{"formula": "Nb3ZrC4(01-18) surface", "sg": "R-3m", "xc": "DFT (r2SCAN)", "E_surf [J m-2]": 1.60}
{"formula": "InSe2", "sg": "C2/m", "case": "(11-2) surface, ending in 2 Se over In", "xc": "r2SCAN+rVV10", "E_surf [J m-2]": 0.39}
{"formula": "InNi2Sc2(211) surface", "sg": "P4/mbm", "case": "spin-paired calculation", "xc": "r2SCAN+rVV10", "E_surf [J m-2]": 1.66}
{"formula": "Sn2Nb(100) surface", "sg": "I4/mmm", "case": "d_slab = 5.4 Å", "xc": "DFT-PBEsol", "E_surf [J m-2]": 1.42}